DFT results

compound; symmetry; functional; remark; result
Hf1 N3 Zr2; P-3m1; GGA-PBE; -; "conventional cell volume 143.8 Å³; number of formula units Z 2"
Cl4 Po3 Te1; Cm; r²SCAN+D3(BJ); -; unit-cell volume (Z = 2) 495.0 Å³
matlockite-type PbFBr; -; SevenNet-l3i5 (machine-learned potential); -; "cell volume V (Z = 2) 150.8 Å³; volume per atom 25.13 Å³"
Nb2ReN3; P-62m; r²SCAN; -; "volume of the unit cell 135.1 Å³; number of atoms in the cell 12"
Ge1 O6 Th1 Ti1; Cm; r²SCAN+rVV10; -; "conventional cell volume (18 atoms) 225.9 Å³; volume per atom 12.55 Å³"
Cs2PtTe; P-3m1; r²SCAN+rVV10; -; cell volume V (4 atoms) 164.3 Å³
Fe2Co5; I4/mmm; LDA; doubtful; "unit-cell volume 136.4 Å³; number of formula units Z 2"
KAg2YCl6; R3; r²SCAN+rVV10; -; "unit cell volume (hexagonal axes) 798.3 Å³; number of formula units Z 3; volume per atom 26.61 Å³"